DFT results

[r²SCAN] Ru2AlGe (space group No. 123): DOS(EF) = 0.48 per eV per atom
[r²SCAN] TiNi5Ge (space group No. 123): DOS(EF) = 0.20 per eV per atom
[r²SCAN] BaCaAu2 (space group Amm2): DOS(EF) = 0.65 per eV per atom
[r²SCAN] ErCd (space group Pm-3m): DOS(EF) = 0.74 per eV per atom
[r²SCAN] ScRhP (space group No. 189): DOS(EF) = 0.62 per eV per atom
[r²SCAN] ordered Hf0.5Ti0.5Cu2 (space group No. 65): DOS(EF) = 0.27 per eV per atom
[r²SCAN] Sc2MoB6 (space group No. 191): DOS(EF) = 0.13 per eV per atom
[r²SCAN] Fe6CoRu (space group No. 166): DOS(EF) = 0.48 per eV per atom
[r²SCAN] Cu5Au2Ga2 (space group No. 2): DOS(EF) = 0.25 per eV per atom
[r²SCAN] hexagonal Cu3P: DOS(EF) = 0.075 per eV per atom
[r2SCAN+U] CrPaSb2O8 (space group No. 65): DOS(EF) = 0.089 per eV per atom
[r2SCAN+rVV10] CaLa4Sb5 (space group No. 71): DOS(EF) = 0.49 per eV per atom
[r²SCAN] full-Heusler Co2ZrGa (space group Fm-3m): DOS(EF) = 0.25 per eV per atom
[r²SCAN] Ca4Pd3Ag (space group No. 123): DOS(EF) = 0.28 per eV per atom
[r²SCAN] Mg3Pt2Sn (space group No. 26): DOS(EF) = 0.36 per eV per atom
[r2SCAN+rVV10] KNiUTe3 (space group Cmcm): DOS(EF) = 0.31 per eV per atom
[r²SCAN] MgAl (space group Cmcm): DOS(EF) = 0.37 per eV per atom
[r²SCAN] FeCo7 (space group No. 65): DOS(EF) = 0.56 per eV per atom
[r²SCAN] Y2ZnAl3 (space group No. 194): DOS(EF) = 0.72 per eV per atom
[r²SCAN] Ti5Ge3C (space group P63/mcm): DOS(EF) = 0.63 per eV per atom
[r²SCAN] La5Mg4In4 (space group No. 87): DOS(EF) = 0.62 per eV per atom
[r²SCAN] CaSc3Ni8 (space group No. 160): DOS(EF) = 0.61 per eV per atom
[r²SCAN] Ca2Ni3CuAs4 (space group No. 115): DOS(EF) = 0.35 per eV per atom
[r²SCAN] LaAsS (space group I4/mmm): DOS(EF) = 0.088 per eV per atom
[r²SCAN] BaSc(AsO4)2 (space group C2/m): DOS(EF) = 0.36 per eV per atom
[r²SCAN] LaPt3Ge2 (space group P63/mmc): DOS(EF) = 0.45 per eV per atom
[r²SCAN] Ce3Ru4Al12 (space group No. 194): DOS(EF) = 0.43 per eV per atom
[r2SCAN+rVV10] La3Rh3Bi4 (space group No. 220): DOS(EF) = 0.73 per eV per atom
[r²SCAN] La2Pt2Ag (space group No. 127): DOS(EF) = 0.69 per eV per atom
[r²SCAN] Ti2CuZn6 (space group No. 65): DOS(EF) = 0.48 per eV per atom
[r²SCAN] Na2MgRh2O6 (space group No. 12): DOS(EF) = 0.18 per eV per atom
[r²SCAN] tetragonal BaNi2P4: DOS(EF) = 0.37 per eV per atom